- YCu4In8 (No. 139): r²SCAN energy above hull 121 meV/atom, cohesive energy 3.08 eV/atom, states at Fermi level 0.33 per eV per atom, unenhanced Sommerfeld coefficient 10.1 mJ/(mol K²), density 8.12 g/cm³
- RhCo3P (Pm-3m): PBEsol+DMFT electronic heat capacity coefficient γ 75.60 mJ/(mol K²)
- SrPt3P (No. 129): r²SCAN superconducting gap 2.6 meV, gap spread 67 %, London penetration depth 120 nm, coherence length 7.4 nm, Sommerfeld coefficient with phonon enhancement 26 mJ/(K² mol of formula units), states of both spins at Fermi level 0.43 per eV per atom; vs measured: Sommerfeld coefficient = 12.7 mJ/(mol K²) (polycrystal, specific heat)
- ZrRuNiGa (F-43m): PBEsol+DMFT electronic heat capacity coefficient γ 8.808 mJ/(mol K²)
- HfNi2Si2 (No. 139): PBEsol+DMFT electronic heat capacity coefficient γ 5.660 mJ/(mol K²)
- ScCoAs (No. 189): r²SCAN energy above hull 123 meV/atom, cohesive energy 4.81 eV/atom, states at Fermi level 0.16 per eV per atom, unenhanced Sommerfeld coefficient 1.14 mJ/(mol K²), density 6.55 g/cm³
- cesium hexafluorouranate(V) (CsUF6) (No. 148): r2SCAN+U isochoric heat capacity (50 K) 73.6 J/(mol K), isochoric heat capacity (100 K) 118.4 J/(mol K), isochoric heat capacity (200 K) 157.6 J/(mol K), isochoric heat capacity (298 K) 176.0 J/(mol K), isochoric heat capacity (600 K) 192.8 J/(mol K), isochoric heat capacity (1000 K) 196.8 J/(mol K)
- Sr2Pd6InP (No. 59): r²SCAN energy above hull 69 meV/atom, cohesive energy 4.09 eV/atom, states at Fermi level 0.37 per eV per atom, unenhanced Sommerfeld coefficient 8.8 mJ/(mol K²), density 7.64 g/cm³
- CaMg5Ag2 (Immm): r²SCAN energy above hull 38 meV/atom, cohesive energy 2.18 eV/atom, states at Fermi level 0.44 per eV per atom, unenhanced Sommerfeld coefficient 8.32 mJ/(mol K²), density 3.35 g/cm³
- antifluorite potassium monoxide (K2O): r²SCAN vibrational entropy (50 K) 10.2 J/(mol K), vibrational entropy (100 K) 34.2 J/(mol K), vibrational entropy (200 K) 74.4 J/(mol K), vibrational entropy (298 K) 101.7 J/(mol K), vibrational entropy (600 K) 152.4 J/(mol K), vibrational entropy (1000 K) 190.2 J/(mol K); vs measured: standard entropy = 94.14 J/(mol K) (298 K)
- Sr3Ir4Si4 (I-43m): r²SCAN energy above hull 13 meV/atom, cohesive energy 5.65 eV/atom, states at Fermi level 0.49 per eV per atom, unenhanced Sommerfeld coefficient 12.5 mJ/(mol K²), density 8.79 g/cm³, formation energy with spin-orbit coupling -0.857 eV/atom
- Ca3Ga8Al3 (Immm): r²SCAN energy above hull 47 meV/atom, cohesive energy 3.22 eV/atom, states at Fermi level 0.31 per eV per atom, unenhanced Sommerfeld coefficient 10.2 mJ/(mol K²), density 4.66 g/cm³
- CaNbO3 (Pnma): r²SCAN energy above hull 62 meV/atom, cohesive energy 6.47 eV/atom, states at Fermi level 0.33 per eV per atom, unenhanced Sommerfeld coefficient 3.95 mJ/(mol K²), density 4.92 g/cm³
- Sc4NiCu2Ga (R-3m): r²SCAN energy above hull 5 meV/atom, cohesive energy 4.35 eV/atom, states at Fermi level 0.71 per eV per atom, unenhanced Sommerfeld coefficient 13.36 mJ/(mol K²), density 5.30 g/cm³
- MnNb4Te8 (No. 194): r2SCAN+rVV10 energy above hull 0.0 meV/atom, cohesive energy 4.46 eV/atom, states at Fermi level 0.28 per eV per atom, unenhanced Sommerfeld coefficient 8.6 mJ/(mol K²), density 7.21 g/cm³, formation energy with spin-orbit coupling -0.563 eV/atom
- Zr3PdNi3P4 (Pm): PBEsol+DMFT electronic heat capacity coefficient γ 6.76 mJ/(mol K²)
- Ca5Ga2N4 (No. 64): r²SCAN isochoric heat capacity (50 K) 40 J/(mol K), isochoric heat capacity (100 K) 112 J/(mol K), isochoric heat capacity (200 K) 199 J/(mol K), isochoric heat capacity (298 K) 233 J/(mol K), isochoric heat capacity (600 K) 263 J/(mol K), isochoric heat capacity (1000 K) 271 J/(mol K)
- YZrBi (No. 129): r2SCAN+rVV10 energy above hull 39 meV/atom, cohesive energy 5.01 eV/atom, states at Fermi level 0.76 per eV per atom, unenhanced Sommerfeld coefficient 5.37 mJ/(mol K²), density 8.16 g/cm³, formation energy with spin-orbit coupling -0.694 eV/atom
- NbPtAu (No. 63), (010) surface plane, 14.9 Å film: PBEsol+DMFT electronic heat capacity coefficient γ 5.082 mJ/(mol K²)
- Cu6TiO8 (No. 97), element: Ti: harmonic phonons (r2SCAN+U, with PBEsol+U's Born charges) ratio of the lowest phonon gap's upper edge to its lower (1 if there is no gap) by r2SCAN+U 1, zero-point energy by r2SCAN+U 65.7 meV per atom, vibrational entropy at 298 K by r2SCAN+U 291 J/(mol K), harmonic heat capacity at 298 K by r2SCAN+U 286 J/(mol K), mean frequency of Ti's vibrations by r2SCAN+U 219 cm⁻¹, mean force constant of Ti by r2SCAN+U 156 N/m
- Ni3Ir (Pmmn): r²SCAN energy above hull 36 meV/atom, cohesive energy 5.25 eV/atom, states at Fermi level 1.08 per eV per atom, unenhanced Sommerfeld coefficient 10.20 mJ/(mol K²), density 13.16 g/cm³, formation energy with spin-orbit coupling 0.019 eV/atom
- PrRu2P2 (No. 139): r²SCAN energy above hull 0.0 meV/atom, states at Fermi level 0.39 per eV per atom, unenhanced Sommerfeld coefficient 4.55 mJ/(mol K²), density 7.79 g/cm³
- Mg5Si3 (P4/ncc): r²SCAN energy above hull 130 meV/atom, cohesive energy 2.88 eV/atom, states at Fermi level 0.26 per eV per atom, unenhanced Sommerfeld coefficient 4.88 mJ/(mol K²), density 2.21 g/cm³
- Sr2Mn2O5 (No. 55): r2SCAN+U isochoric heat capacity (50 K) 26.1 J/(mol K), isochoric heat capacity (100 K) 81.0 J/(mol K), isochoric heat capacity (200 K) 150.3 J/(mol K), isochoric heat capacity (298 K) 181.8 J/(mol K), isochoric heat capacity (600 K) 211.5 J/(mol K), isochoric heat capacity (1000 K) 219.6 J/(mol K)